First-principles data

stibnite Sb2S3 in Pnma, Cl on S's site, site 4c at 0.38 0.25 0.56 | HSE06 hybrid DFT | transition level above valence band (+1/-1): 1.46 eV | transition level below conduction band (+1/-1): 0.38 eV